compound, symmetry, method, result
tetragonal La2Pt2CuAuZn4, P-4m2, PBEsol, unit cell volume 188.8 Å³; number of formula units Z 1
Ti3MnB4, Pmmm, r2SCAN, unit cell volume (Z = 1) 77.84 Å³; volume per atom 9.730 Å³
monoclinic AcAgPo2, P2_1/c, r2SCAN, unit cell volume (Z = 4) 553.8 Å³; volume per atom 34.61 Å³
ZnCo4S5, I-4m2, r2SCAN, unit cell volume 363.8 Å³; number of atoms in the cell 20